First-principles data

Compound & Space group & Method & Result \\
\hline
monoclinic RbHCl & P2$_{1}$/c, No. 14 & r²SCAN+rVV10 & m$_{e}$* (DOS) 0.92 mₑ; effective DOS N$_{c}$ (T = 300 K) 2.2e+19 per cm³; spacing of the two lowest CBs 0.28 eV; hole eff. mass 4.6 mₑ; effective hole mass for density of states calculations 7.4 mₑ; N$_{v}$ at 300 K 5e+20 per cm³ \\
monoclinic ErPm$_{2}$Cs$_{3}$Te$_{6}$ & C2/m, No. 12 & r²SCAN+rVV10 & m$_{e}$* (DOS) 1.2 mₑ; effective DOS N$_{c}$ (T = 300 K) 3.4e+19 per cm³; spacing of the two lowest CBs 0.27 eV; hole eff. mass 0.54 mₑ; effective hole mass for density of states calculations 1.1 mₑ; N$_{v}$ at 300 K 2.8e+19 per cm³ \\
triclinic PdCdAg$_{2}$Cl$_{6}$ & P1, No. 1 & r²SCAN+rVV10 & m$_{e}$* (DOS) 2.5 mₑ; effective DOS N$_{c}$ (T = 300 K) 1e+20 per cm³; spacing of the two lowest CBs 2.57 eV; hole eff. mass 3.9 mₑ; effective hole mass for density of states calculations 5.4 mₑ; N$_{v}$ at 300 K 3.2e+20 per cm³ \\
Cs2KMoF6 & Fm-3m & r²SCAN+U & m$_{e}$* (DOS) 0.30 mₑ; effective DOS N$_{c}$ (T = 300 K) 4e+18 per cm³; energy offset of the next same-spin conduction band 0.65 eV; energy offset to the CBM of the other spin channel 0.19 eV; hole eff. mass 27 mₑ; effective hole mass for density of states calculations 28 mₑ \\
tetragonal CaC$_{4}$O$_{4}$ (calcium squarate) & I4$_{1}$/amd, No. 141 & r²SCAN & m$_{e}$* (DOS) 4.3 mₑ; effective DOS N$_{c}$ (T = 300 K) 2.2e+20 per cm³; spacing of the two lowest CBs 0.00 eV; hole eff. mass 4.1 mₑ; effective hole mass for density of states calculations 12 mₑ; N$_{v}$ at 300 K 9.9e+20 per cm³ \\
triclinic C$_{11}$H$_{19}$NO$_{6}$ & P$\bar{1}$, No. 2 & r²SCAN+rVV10 & m$_{e}$* (DOS) 14 mₑ; effective DOS N$_{c}$ (T = 300 K) 1.3e+21 per cm³; spacing of the two lowest CBs 0.08 eV; hole eff. mass 6.7 mₑ; effective hole mass for density of states calculations 14 mₑ; N$_{v}$ at 300 K 1.3e+21 per cm³ \\
CsLaTe2 & P63/mmc & r²SCAN+rVV10 & m$_{e}$* (DOS) 1.4 mₑ; effective DOS N$_{c}$ (T = 300 K) 4e+19 per cm³; spacing of the two lowest CBs 0.19 eV; hole eff. mass 1.1 mₑ; effective hole mass for density of states calculations 3.6 mₑ; N$_{v}$ at 300 K 1.7e+20 per cm³ \\
NaSmSiO4 & Pnma & r²SCAN & m$_{e}$* (DOS) 0.53 mₑ; effective DOS N$_{c}$ (T = 300 K) 9.8e+18 per cm³; spacing of the two lowest CBs 0.83 eV; hole eff. mass 3.2 mₑ; effective hole mass for density of states calculations 6.4 mₑ; N$_{v}$ at 300 K 4.1e+20 per cm³ \\
double perovskite YbSr$_{2}$SbO$_{6}$ & - & r²SCAN & m$_{e}$* (DOS) 18 mₑ; effective DOS N$_{c}$ (T = 300 K) 2e+21 per cm³; energy offset of the next same-spin conduction band 0.00 eV; energy offset to the CBM of the other spin channel 2.97 eV; hole eff. mass 5.0 mₑ; effective hole mass for density of states calculations 3.1 mₑ \\
tetragonal CoNiCaF$_{6}$ & P4$_{2}$nm, No. 102 & r²SCAN+U & m$_{e}$* (DOS) 40 mₑ; effective DOS N$_{c}$ (T = 300 K) 6.3e+21 per cm³; energy offset of the next same-spin conduction band 0.00 eV; energy offset to the CBM of the other spin channel 0.22 eV; effective hole mass for density of states calculations 26 mₑ; N$_{v}$ at 300 K 3.4e+21 per cm³ \\
Na6Si2S7 & C2/c & r²SCAN & m$_{e}$* (DOS) 0.36 mₑ; effective DOS N$_{c}$ (T = 300 K) 5.4e+18 per cm³; spacing of the two lowest CBs 0.29 eV; hole eff. mass 6.6 mₑ; effective hole mass for density of states calculations 7.2 mₑ; N$_{v}$ at 300 K 4.9e+20 per cm³ \\
rhombohedral C$_{12}$H$_{36}$I$_{4}$O$_{6}$S$_{6}$Zn & R$\bar{3}$, No. 148 & r²SCAN+rVV10 & m$_{e}$* (DOS) 17 mₑ; effective DOS N$_{c}$ (T = 300 K) 1.8e+21 per cm³; spacing of the two lowest CBs 2.05 eV; effective hole mass for density of states calculations 19 mₑ; N$_{v}$ at 300 K 2.1e+21 per cm³; valence-band separation E$_{v1}$ − E$_{v2}$ 0.35 eV \\
ScIn(AsO4)2 & #119 & r²SCAN & m$_{e}$* (DOS) 0.37 mₑ; effective DOS N$_{c}$ (T = 300 K) 5.7e+18 per cm³; spacing of the two lowest CBs 1.63 eV; hole eff. mass 3.0 mₑ; effective hole mass for density of states calculations 4.5 mₑ; N$_{v}$ at 300 K 2.4e+20 per cm³ \\
tetragonal Ru$_{2}$NbTaLi$_{2}$Ge$_{2}$ & P$\bar{4}$m2, No. 115 & r²SCAN & m$_{e}$* (DOS) 0.39 mₑ; effective DOS N$_{c}$ (T = 300 K) 6.1e+18 per cm³; spacing of the two lowest CBs 0.12 eV; hole eff. mass 0.64 mₑ; effective hole mass for density of states calculations 1.4 mₑ; N$_{v}$ at 300 K 4.4e+19 per cm³ \\
orthorhombic GaBa$_{3}$As$_{3}$ & Pnma, No. 62 & r²SCAN+rVV10 & m$_{e}$* (DOS) 1.1 mₑ; effective DOS N$_{c}$ (T = 300 K) 3e+19 per cm³; spacing of the two lowest CBs 0.11 eV; hole eff. mass 1.5 mₑ; effective hole mass for density of states calculations 2.3 mₑ; N$_{v}$ at 300 K 8.5e+19 per cm³ \\
monoclinic La$_{3}$NTe$_{3}$ & C2/m, No. 12 & r²SCAN+rVV10 & m$_{e}$* (DOS) 1.0 mₑ; effective DOS N$_{c}$ (T = 300 K) 2.6e+19 per cm³; spacing of the two lowest CBs 0.00 eV; hole eff. mass 1.0 mₑ; effective hole mass for density of states calculations 1.0 mₑ; N$_{v}$ at 300 K 2.6e+19 per cm³ \\